BiW2Se4Br3 (P312) was studied in r2SCAN, where its theoretical density equals 6.71 g/cm^3, its signed distance to the hull of all other phases (positive above) equals 26 meV/atom and its E_coh equals 3.91 eV atom⁻¹.

Within r2SCAN, antiperovskite Co3ZnC is found to have a theoretical density of 8.19 g/cm^3, a signed distance to the hull of all other phases (positive above) of 131 meV/atom and an E_coh of 4.55 eV atom⁻¹.